Calculated properties

Mg₈B₅N₁₀I [Imma], I_{N} center, Wyckoff position 16j (0.14, 0.12, 0.1)
functional: r2SCAN with HSE06 band edges
remark: further charges may be stable
transition level (+2/0) above E_v: 1.09 eV
transition level (+2/0) below E_c: 2.84 eV

ordered Hf₀.₅Ti₀.₅O₂ [P2/c], F_{O} center, at (x, y, z) = (0.24, 0.08, 0.59), Wyckoff 4g
functional: r2SCAN with HSE06 band edges
remark: further charges may be stable
donor level (+1/0) above E_v: 3.86 eV
donor ionization energy (+1/0): 0.97 eV

LiTbSe₂ [R3̄m], Liᵢ center
functional: DD-RSH-CAM
remark: 4f levels left out
donor level (+1/0) above E_v: 2.64 eV
donor ionization energy (+1/0): 0.02 eV

spinel zinc gallate, N_{O} center
functional: r2SCAN with HSE06 band edges
triple donor level (+3/+2) above E_v: 0.60 eV
triple donor level (+3/+2) below E_c: 3.80 eV